Calculated properties

formula & symmetry & method & result \\
\hline
ordered Sn0.6Si0.1Ge0.3 & Pm & PBEsol & cell volume V (20 atoms) 589.7 Å³ \\
YSc2Al2N5 & R3m & PET-MAD-S 1.6+D3(BJ) (machine-learned potential) & conventional cell volume (hexagonal axes, 30 atoms) 317.0 Å³ \\
Zr5Se7O & R3m & PBEsol & volume of the conventional unit cell (hexagonal axes, Z = 3) 876.8 Å³; volume per atom 22.48 Å³ \\
Ga2Al7As9 & P63cm & HSEsol & unit cell volume (36 atoms) 808.9 Å³; volume per atom 22.47 Å³ \\
Sc2Mg2Zr2Nb4NiAl9 & R-3m & r²SCAN & cell volume (hexagonal axes) 1044 Å³; number of formula units Z 3 \\
CdCoPO5 & C2 & PBE+U & unit cell volume 652.3 Å³; number of atoms in the cell 48 \\
NaInSe2 & R-3m & r²SCAN & conventional cell volume (hexagonal axes) 289.0 Å³; number of atoms in the cell 12 \\
LiBF4 & Cmcm & PBEsol & unit cell volume (24 atoms) 264.3 Å³ \\